Calculated properties

Within PET-OMat-S (machine-learned potential), rhombohedral Si2GeSn (R3m, no. 160) is found to have a conventional cell volume (hexagonal axes) of 298.7 Å³ and a number of formula units Z of 3.

Within DFT-r2SCAN, tetragonal CrPt6Zn (P4/mmm, no. 123) is found to have a unit cell volume (8 atoms) of 118.2 Å³ and a volume per atom of 14.77 Å³.

cubic NaKGeF6 (F-43m, no. 216) was studied in DFT-PBE, where its unit cell volume (Z = 4) equals 568.8 Å³.

Within HISS, cubic Nb4Mn4Ni4Al3Ga (P-43m, no. 215) is found to have a unit cell volume of 209.4 Å³ and a number of formula units Z of 1.

orthorhombic Al2GeO5 (Cmcm, no. 63) was studied in DFT-PBEsol, where its conventional cell volume equals 318.8 Å³ and its number of formula units Z equals 4.

Within DFT-HSE06, orthorhombic Sr4SiGeO8 (F222, no. 22) is found to have a cell volume V (56 atoms) of 874.0 Å³.

Within DFT-r2SCAN, PdPtLiZn (I4/mmm) is found to have a conventional cell volume of 213.8 Å³ and a number of atoms in the cell of 16.

Within DFT-r2SCAN, monoclinic Cs3IrF6 (C2/m, no. 12) is found to have a volume of the conventional unit cell of 431.5 Å³ and a number of formula units Z of 2.

Within DFT-PBEsol, hexagonal Pt4GeSi (P-6m2, no. 187) is found to have a cell volume V of 89.70 Å³ and a number of formula units Z of 1.

InGa2Al3P6 (P3m1) was studied in WC, where its conventional cell volume equals 255.4 Å³, its number of formula units Z equals 1 and its volume per atom equals 21.28 Å³.

tetragonal Na3SbS4 (P-421c) was studied in DFT-PBEsol, where its conventional cell volume equals 362.3 Å³ and its number of formula units Z equals 2.

Within r2SCAN+D4, L12 Pd3Sn is found to have a volume of the conventional unit cell (Z = 1) of 63.48 Å³.